First-principles data

With r2SCAN+rVV10, we obtain for Ac2NdK3Se6 (C2/m) a hole mass mh at 23 degrees from [101] of 1.1 m₀, an effective mass of holes in the b direction of 1.2 m₀ and a hole mass mh at 18 degrees from [10−1] of 2.9 m₀.

Calculations on melt-quenched amorphous Ge0.14As0.17Te0.12Se0.57 with r2SCAN+rVV10 (remark: a learned potential made the glass) yield a harmonic phonon specific heat at 500 K of 0.294 J/(g K) and a harmonic phonon specific heat at 600 K of 0.296 J/(g K).

With r2SCAN, we obtain for tin-119 Mössbauer spectra of Sn6Co4Sc (I-42m) a mean isomer shift δ with respect to CaSnO3 or SnO2 of 1.86 mm/s.

With r2SCAN, we obtain for PtGe2 (Pnnm) a D_calc of 10.64 g/cm³, a cohesive energy of the solid of 4.80 eV per atom and a DOS at the Fermi level of 0.341 per eV per atom.

Calculations on ScCdLiBr6 (P-31c) with HSE06 yield a calculated Eg of 4.13 eV.

Calculations on BaCa(CO3)2 (P321) with r2SCAN yield a lattice vibrational free energy at 50 K of 97 meV per atom, a lattice vibrational free energy at 100 K of 95 meV per atom, a lattice vibrational free energy at 200 K of 85 meV per atom, a lattice vibrational free energy at 298 K of 68 meV per atom, a lattice vibrational free energy at 600 K of -16 meV per atom and a lattice vibrational free energy at 1000 K of -176 meV per atom.

With r2SCAN+U, we obtain for MnLi3O2F2 (Cmmm) a convex hull distance ΔE_hull of 34 meV per atom and a D_calc of 3.48 g/cm³.

With r2SCAN+rVV10, we obtain for Bi2Ba7AsO2 (I4/mmm) (remark: metallic, and in good metals electrons carry most of the heat) a B/G of 1.99, a longitudinal speed of sound of 3.25 km/s, a S-wave velocity VS of 1.78 km/s, an average speed of sound of 1.99 km/s, a Debye temperature θD of 183 K and a glass limit of κ_lat of 0.36 W/(m K).

Calculations on brizziite (NaSbO3) (no spin) with r2SCAN yield a modulus of rigidity (G) of 42.9 GPa and an elastic modulus (E) of 110 GPa.

Calculations on Ta2NbGa (P4/mmm) with r2SCAN yield an absorptive part ε2 of the interband dielectric function averaged from 800 to 2500 nm of 39.

Calculations on Co3LuB2 (P6/mmm) with r2SCAN yield an ωp of 3.49 eV, a Fermi velocity vF (rms) of 3.72 ×10⁵ m/s, a ρ·λ of 16.6 ×10⁻¹⁶ Ω m², a minimum plasma energy ħω_p of 2.70 eV, a Drude plasma energy (maximum over directions) of 4.69 eV and a ρλ product along the best axis of 9.89 ×10⁻¹⁶ Ω m².

With r2SCAN+U+rVV10, we obtain for Rb2AgCuBr5 (Cmc21) a formation energy per atom of -1.10 eV per atom.

Calculations on a random alloy of Mg0.875Zn0.125SiN2 (Pna21) with HSE06 yield a calculated band gap with SOC of 5.39 eV, a calculated lowest direct bandgap of 5.92 eV and a calculated band gap bowing parameter of 0.49 eV.

Calculations on SnInRu2 (P4/mmm) with r2SCAN yield a perceptual lightness L* of 75, a CIELAB a* of -3, a b* (CIELAB color) of 11 and a chroma in the CIE L*a*b* colour space of 11.

Calculations on Mg3VO4 (Cmmm) with r2SCAN+U yield a dω_max/dP of 4.2 cm-1/GPa, a −d ln ω_max/d ln V of 1.20, a min. Grüneisen γ (modes ≥ 50 cm-1) of 0.96 and a K0 of 171 GPa.

With r2SCAN, we obtain for AlGa2ZnCa (I-4m2) a modulus of rigidity (G) of 53.3 GPa, an elastic modulus (E) of 127 GPa, a lateral contraction ratio ν of 0.19, a D_calc of 4.73 g/cm³, an incompressibility K of 67.8 GPa and a universal anisotropic index of 0.17.